{"compound": "tetragonal Cs2AgCuF5", "space_group": "No. 107", "method": "r²SCAN", "magnetic moment [μB/formula unit]": 0.00}
{"compound": "monoclinic Mg4Ni3Mn5O16", "space_group": "No. 10", "method": "r²SCAN+U", "remark": "the magnetic order is undecided", "magnetic moment [μB/formula unit]": 9.00}
{"compound": "tetragonal Ca2VGe2O8", "space_group": "No. 100", "method": "r²SCAN", "remark": "another spin order may be lower", "magnetic moment [μB/formula unit]": 1.00}
{"compound": "triclinic C30H36Cl4Mn2N6", "space_group": "No. 2", "method": "r²SCAN+rVV10", "magnetic moment [μB/formula unit]": 5.00}
{"compound": "monoclinic K4ZnSe3", "space_group": "No. 11", "method": "r²SCAN+rVV10", "magnetic moment [μB/formula unit]": 0.00}
{"compound": "hexagonal La2Ir2Br", "space_group": "No. 187", "method": "r²SCAN+rVV10", "magnetic moment [μB/formula unit]": 0.00}
{"compound": "monoclinic Ti3Co2Ni2Be5", "space_group": "No. 12", "method": "GGA-PBEsol", "magnetic moment [μB/formula unit]": 0.00}
{"compound": "MnCo2N", "space_group": "C2", "method": "r²SCAN", "remark": "the magnetic order is undecided", "magnetic moment [μB/formula unit]": 5.70}